Simulation summary

[LDA] InCdLiSe3 in P1: unit-cell volume = 154.3 Å³, number of formula units Z = 1
[r²SCAN+rVV10] MgCaS2 in R-3m: cell volume (hexagonal axes, Z = 3) = 240.7 Å³
[PET-OMAD-S (machine-learned potential)] La6AlSb2 in P-62m: unit-cell volume = 283.4 Å³, number of atoms in the cell = 9
[r²SCAN] IrV2O6 in P21/c: unit cell volume (Z = 2) = 181.8 Å³, volume per atom = 10.10 Å³
[GGA-PBEsol] Sc2O3 in P-3m1: volume of the conventional unit cell = 54.04 Å³, number of formula units Z = 1
[LDA] MnMgTe2 in P-3m1 (remark: not the ground state): unit cell volume = 97.94 Å³, number of formula units Z = 1, volume per atom = 24.48 Å³
[BLYP] NaTl2AlF6 in Fm-3m: volume of the conventional unit cell = 632.4 Å³, number of atoms in the cell = 40
[r²SCAN+rVV10] TaTl2Cl4F2 in C2/m: unit cell volume = 431.5 Å³, number of formula units Z = 2, volume per atom = 23.97 Å³
[r²SCAN] HfZr5N6 in C2/m: cell volume = 287.4 Å³, number of formula units Z = 2
[r²SCAN] BaTl2Se4 in Cccm: volume of the conventional unit cell = 921.5 Å³, number of atoms in the cell = 28
[r²SCAN] RuNbVTa in P4mm: conventional cell volume = 62.74 Å³, number of atoms in the cell = 4
[OFR2] In3S4 in Fd-3m: unit cell volume = 1331 Å³, number of atoms in the cell = 56
[GGA-PBE] tetragonal InTe: volume of the unit cell = 531.9 Å³, number of atoms in the cell = 16
[r²SCAN+rVV10] Ga3Br5 in P-1: cell volume = 504.0 Å³, number of formula units Z = 2
[GGA-PBEsol] Mo2WTaP4 in P3m1: conventional cell volume (8 atoms) = 115.8 Å³, volume per atom = 14.48 Å³
[r²SCAN] RhNi3Y2B4C2 in C222: unit cell volume = 266.7 Å³, number of formula units Z = 2
[r²SCAN] CuCs2O2 in Imma: conventional cell volume = 434.2 Å³, number of formula units Z = 4
[GGA-PBE] AlBNP in P3m1: conventional cell volume (4 atoms) = 46.51 Å³
[MACE-MPA-0 (machine-learned potential)] NiCoMg4 in C222: conventional cell volume = 623.0 Å³, number of atoms in the cell = 36
[r²SCAN] Pb3BrF5 in Pm: unit cell volume (9 atoms) = 170.2 Å³
[GGA-PBEsol] TiTl2Li6O6 in R-3: conventional cell volume (hexagonal axes, Z = 3) = 553.0 Å³
[r²SCAN+rVV10] OsSe2Br12 in C2/m: cell volume V = 914.3 Å³, number of formula units Z = 2, volume per atom = 30.48 Å³
[r²SCAN+D3(BJ)] CdGa2Te4 in R-3m: volume of the conventional unit cell (hexagonal axes, 21 atoms) = 660.7 Å³
[PET-MAD-S 1.6 (machine-learned potential)] SnPb4Se4Te in R-3m: cell volume (hexagonal axes, Z = 3) = 908.1 Å³
[GGA-PBEsol] In3Au3Ba in Pmmn: volume of the conventional unit cell (Z = 2) = 329.4 Å³, volume per atom = 23.53 Å³
[PBE+D3(BJ)] Ga4TeSe2S in P3m1: volume of the conventional unit cell = 200.5 Å³, number of formula units Z = 1, volume per atom = 25.06 Å³
[GGA-PBEsol] Ca2NbN3 in C2/c: volume of the conventional unit cell (24 atoms) = 361.5 Å³, volume per atom = 15.06 Å³
[r²SCAN+D3(BJ)] Al4RhRu3 in I4/mmm: cell volume (Z = 2) = 208.7 Å³
[SevenNet-l3i5 (machine-learned potential)] HfCa2TeO6 in C2/m: unit-cell volume = 273.2 Å³, number of atoms in the cell = 20
[HSE] Ti3C2N in P-3m1: unit cell volume = 58.49 Å³, number of formula units Z = 1
[r²SCAN] ZnIrBa in P6_3/mmc: cell volume = 150.0 Å³, number of atoms in the cell = 6
[r²SCAN] Mn2ON in P4/mmm: volume of the conventional unit cell = 40.12 Å³, number of formula units Z = 1